According to r²SCAN, RaSnO3 (radium tin oxide) (No. 221) has an energy above the hull (EAH) of 0.0 meV atom⁻¹, an atomisation energy per atom of 5.01 eV per atom, a D_calc of 8.93 g/cm^3 and a formation energy per atom including spin-orbit coupling of -2.358 eV per atom.